DFT results

Task: estimate the PET-OMAD-S (machine-learned potential) result for ZrScGa4 [P6/mmm].
Answer: minimum optical phonon frequency ω_min at the Γ point (imaginary modes negative) 67.16 cm-1

Task: estimate the r2SCAN+rVV10 result for CrCoSe2 [Pmm2, #25] (calculated at 300 K).
Answer: frequency below which phonons contribute 50% of κL 44 cm-1 and frequency below which phonons contribute 90% of κL 99 cm-1

Task: estimate the r2SCAN+rVV10 result for AgAsP2Se6 [R-3, #148].
Answer: ⟨V_Bader⟩(Ag) 19.4 Å3, ⟨V_Bader⟩(As) 17.7 Å3, ⟨V_Bader⟩(P) 15.0 Å3 and ⟨V_Bader⟩(Se) 29.4 Å3

Task: estimate the hybrid DFT (HSE06) result for GaBNP [P3m1, #156].
Answer: average volume per atom 12.0 Å3/atom